Simulation summary

compound, functional, p-type doping limit above G0W0's valence-band top [eV], n-type doping limit below G0W0's conduction-band bottom [eV]
beta-tellurium(VI) oxide, "r2SCAN for the defects, against the other code's G0W0 band edges", 1.33, -1.92